Simulation summary

Rb2Pb3O6 (C2/m) was studied in DFT (r2SCAN), where its cell volume per atom equals 18.9 A^3/atom.

Within r2SCAN+rVV10, Ta3WTe2S6 (Imm2) is found to have a Fermi-level DOS including spin-orbit effects of 0.47 per eV per atom.

TiTa2Pt (P42/mmc) was studied in DFT (r2SCAN), where its hyperbolic bandwidth equals 0.00 eV and its mean imaginary dielectric constant ε₂ due to interband transitions at wavelengths of 800 to 2500 nm equals 53.

Within r2SCAN+rVV10, Cs4Au6Se5 (P31m) is found to have a cell volume per atom of 33.5 A^3/atom.

Fe5Pt4Co (P4/mmm) was studied in DFT (r2SCAN), where its density equals 13.82 g/cc, its average nearest-neighbor distance equals 2.608 angstrom, its unit-cell edge length a equals 2.752 angstrom, its lattice constant c equals 17.74 angstrom and its average distance from the Co site to its 12 nearest neighbors equals 2.551 angstrom.

GeNbS2 (P63/mmc) was studied in DFT (r2SCAN), where its cell volume per atom equals 19.6 A^3/atom.

Within hybrid DFT (HSE06), Cd3HgS3Te (Cm) is found to have a highest Γ-point phonon frequency of the simulation cell of 276.0 cm^-1.

Within DD-RSH-CAM with spin-orbit coupling, Zn4GeTe5 (I-4) is found to have a computed bandgap difference (lowest direct − fundamental, DD-RSH-CAM) of 0.33 eV.

Within DFT (r2SCAN), Ca2ZnP2 (P21/c) is found to have a C44 of 36.5 GPa, a C55 of 24.0 GPa, a C66 of 42.7 GPa, a C15 of 5.2 GPa, a C25 of 3.1 GPa and a C35 of -2.0 GPa.

The (11-21) surface of Ca3Mg3In2Ga (P-62m) (ending in half a plane of Ga over half a plane of Mg and 2 In and, on the other side, ending in half a plane of Mg over half a plane of Ga and Ca) was studied in DFT (r2SCAN), where its avg. surface energy γ_s equals 0.86 J m⁻² and its azimuthally averaged mean surface stress (tensile > 0) equals 0.2 N/m.

HfCoNiAl (F-43m) was studied in DFT (r2SCAN), where its computed electronic band gap equals 0.00 eV.

Within DFT (r2SCAN), TbDyO2(CN2) (P3m1) is found to have an electron DOS effective mass of 0.76 m_0, an effective density of states in the conduction band at room temperature of 1.7e+19 cm^-3, an energy separation to the next conduction band of 1.17 eV, a hole effective mass of 2.9 m_0, a m_dh* of 7.6 m_0 and a 300 K effective density of valence-band states N_V of 5.3e+20 cm^-3.

Within DFT (r2SCAN), La6CO3N2 (C2/m) is found to have a real part ε_1 of the complex permittivity for 633 nm light of 1.4 and an imaginary part of the relative permittivity at 633 nm of 2.4.

Within DFT (r2SCAN), Zr2CoPd3Ge3 (Amm2) is found to have a near-Fermi-level density of states (DOS, window half-width ≈ 0.4 eV) of 0.605 states/eV per atom.

Within DFT (r2SCAN), Sc4Ru3Cu (P4/mmm) is found to have a hyperbolic bandwidth of 0.00 eV and a mean imaginary dielectric constant ε₂ due to interband transitions at wavelengths of 800 to 2500 nm of 34.

AlGaPSb (Cc) was studied in hybrid DFT (HSE06), where its density equals 4.249 g/cc, its average nearest-neighbor distance equals 2.451 angstrom, its unit-cell edge length a equals 8.222 angstrom, its b-axis length equals 8.221 angstrom, its lattice constant c equals 7.080 angstrom and its conventional unit cell angle β equals 125.4 °.

KLiTe (P4/nmm) was studied in r2SCAN+rVV10, where its conduction-band effective mass parallel to the ab plane equals 0.30 m_0 and its electron effective mass along [001] equals 0.24 m_0.

La2Pd2AsPO2 (P4mm) (at 600 K) was studied in DFT (r2SCAN) (remark: metallic, and in good metals electrons carry most of the heat; the lattice part leaves out scattering by electrons, so may be too high), where its grain-interior phonon thermal conductivity parallel to a at 100 nm grain size equals 1.8 W/(m·K), its intragrain lattice thermal conductivity along b for a grain size of 100 nm equals 1.8 W/(m·K) and its c-axis κ_ph within one 100 nm crystallite equals 0.52 W/(m·K).

Within DFT (r2SCAN), Nb4CS5 (C2/m) is found to have a real part ε_1 of the complex permittivity for 633 nm light of 12 and an imaginary part of the relative permittivity at 633 nm of 19.

Within DFT (PBEsol), YAuSi (P-6m2) is found to have a lowest zone-centre optic mode frequency (negative when imaginary) of 87.26 cm^-1.

Fe2Co3Ga (P-3m1) (+3% biaxial strain parallel to (0001), zero out-of-plane strain) was studied in DFT (PBEsol), where its near-Fermi-level density of states (DOS, window half-width ≈ 0.4 eV) equals 0.608 states/eV per atom, its electron spin polarization in an energy window around E_F equals -36.42 %, its maximum local spin moment equals 2.823 μB and its mean biaxial stress (tension positive) equals 13.22 GPa.

BaMgZn2Al2 (P-3m1) was studied in DFT (r2SCAN), where its intensity reflection coefficient at 450 nm equals 66 %, its intensity reflection coefficient at 550 nm equals 66 %, its intensity reflection coefficient at 633 nm equals 61 % and its intensity reflection coefficient at 650 nm equals 60 %.

Within DFT (r2SCAN), gallium nitride (000-1) with a V3Ir overlayer is found to have a specific interfacial energy of 1.25 J m⁻².

Within PET-MAD-S 1.6+D3(BJ) (machine-learned potential), CuAl2PSe2 (I-4m2) is found to have a K_0 of 74 GPa.